| Formula | Symmetry | Case | Functional | Remark | Result |
|---|---|---|---|---|---|
| KMgBO3 | No. 198 | - | r2SCAN | - | theoretical smallest direct band-gap energy Eg,dir 5.27 eV |
| RbNa2VO4 | I-42m | - | r2SCAN | - | formation enthalpy -2.35 eV/atom |
| SrYGa3O7 | Cmm2 | electrons | HSE06 + SOC | - | Seebeck coefficient S at T = 600 K and doping concentration 1e+18 cm⁻³ -464 μV/K; Seebeck coefficient S at T = 600 K and doping concentration 1e+19 cm⁻³ -270 μV/K; Seebeck coefficient S at T = 600 K and doping concentration 1e+20 cm⁻³ -104 μV/K |
| HfGe2 (hafnium digermanide) | No. 63 | +0.75% biaxial strain parallel to (001) | PET-MAD-S 1.6 (machine-learned potential) | without LO-TO splitting | highest optical phonon frequency at Γ 240 cm⁻¹ |
| Rb6AuI2Br3 | No. 12 | - | r²SCAN+rVV10 | - | effective mass of electrons along the crystallographic b axis 0.47 m_e; electron effective mass along the c axis 1.2 m_e; effective electron mass along a* 21 m_e |
| Mg2Ni2Sn | No. 71 | - | r2SCAN | - | cell volume per atom 16.5 Å³/atom |
| KLuMo2O8 | P-3m1 | - | r2SCAN | - | NN Mo–O separation 1.72 Å; NN Lu–O separation 2.19 Å; NN K–O separation 2.86 Å |
| SrCa3Pt | No. 65 | - | r2SCAN | - | reflectivity (450 nm) 44 %; reflectivity (550 nm) 62 %; reflectivity (633 nm) 65 %; reflectivity (650 nm) 65 % |